Simulation summary

Formula  Symmetry  System  Method  Remark  Result
Al$_{7}$P$_{2}$As$_{2}$Sb$_{3}$  I$\bar{4}$m2, tetragonal  -  r2SCAN  without LO-TO splitting  highest Γ-point phonon frequency 421 cm⁻¹
AgV$_{6}$O$_{15}$  Cm, monoclinic  -  HSE06  -  calculated bandgap energy 0.00 eV
Ca$_{7}$H$_{12}$I$_{2}$  P$\bar{6}$, hexagonal  -  r2SCAN  -  in-plane (ab) hole effective mass 3.1 m_e; hole eff. mass (c direction) 1.1 m_e
Pb5CdSe3Te3  P3m1  neutral Te vacancy (site 1 of 3), 36-atom cell  HISS+SOC  -  calculated largest energy gap near the Fermi level 0.227 eV; calculated gap between the highest occupied and lowest unoccupied levels 0.227 eV
Sr$_{4}$IrRu  P4/mmm, tetragonal  -  r2SCAN  -  volume 31.4 Å3/atom
Ga2Al3N5  I4/mmm  at 8 GPa  PET-OMAD-S (machine-learned potential)  -  directionally averaged lattice thermal conductivity κ$_{L}$ at 300 K 29.60 W m⁻¹ K⁻¹; 300 K lattice thermal conductivity (LTC) transverse to the c axis 31.94 W m⁻¹ K⁻¹; directionally averaged lattice thermal conductivity at 300 K without isotope scattering 29.80 W m⁻¹ K⁻¹
LiTiPtGa  F$\bar{4}$3m, cubic  -  HSE06  -  calculated direct band gap 2.21 eV; calculated fundamental gap including spin–orbit effects 1.77 eV; crystal density 9.44 g cm⁻³; E$_{hull}$ (compound itself excluded from the hull) -148 meV per atom
Pd$_{5}$Au$_{2}$  C2/c, monoclinic  -  r2SCAN  -  average QTAIM atomic volume of Pd 15.1 Å^3; average QTAIM atomic volume of Au 17.2 Å^3
Ba$_{3}$AsP$_{2}$  P$\bar{6}$2m, hexagonal  -  r²SCAN+rVV10  -  5p-projected electron count per Ba site in the occupied bands 6.0; occupied Ba 5p band center relative to the valence band maximum -13.17 eV; 4s-projected electron count per As site in the occupied bands 1.8; occupied As 4s band center relative to the valence band maximum -9.65 eV; 4p-projected electron count per As site in the occupied bands 4.5; occupied As 4p band center relative to the valence band maximum -1.66 eV
Cs$_{3}$TaS$_{4}$  Pnma, orthorhombic  -  r²SCAN+rVV10  -  principal EFG component V$_{zz}$ at the Ta site -3.54 ×10²¹ V/m²; Ta quadrupolar asymmetry parameter η$_{Q}$ 0.73; magnitude of C$_{Q}$(Ta) 271 MHz; position of the highest-frequency peak in the tantalum NQR spectrum 54.8 MHz
CsZnInAs$_{2}$  C2/m, monoclinic  -  HSE06  -  calculated bandgap energy 1.15 eV
CoMoO3(SeO3)·H2O  P-1  -  r²SCAN+U  -  3d-projected electron count per Co site in the occupied bands 7.1; occupied Co 3d band center relative to the valence band maximum -2.22 eV; 4d-projected electron count per Mo site in the occupied bands 3.3; occupied Mo 4d band center relative to the valence band maximum -4.67 eV; 1s-projected electron count per H site in the occupied bands 0.4; occupied H 1s band center relative to the valence band maximum -7.50 eV